Cu<sub>2</sub>Ni<sub>3</sub>Y (P6/mmm, no. 191) / DFT-PBEsol / a-axis length: 4.881 Å / lattice parameter c: 3.910 Å